Simulation summary

According to PBEsol, C15 CaPd<sub>2</sub> has a unit cell volume of 440.3 Å³ and a number of atoms in the cell of 24.
At the PBEsol level, Ba<sub>3</sub>Sr<sub>3</sub>Pb<sub>2</sub>SiGe<sub>3</sub> in C2, no. 5 shows a unit cell volume of 776.7 Å³ and a number of formula units Z of 2.
At the r2SCAN+D3(BJ)-ATM level, La<sub>2</sub>O<sub>2</sub>BrI in P4mm, no. 99 shows a unit cell volume of 145.2 Å³ and a number of formula units Z of 1.
At the r2SCAN level, NaFeSe2 in P3m1 shows a unit cell volume of 96.88 Å³ and a number of atoms in the cell of 4.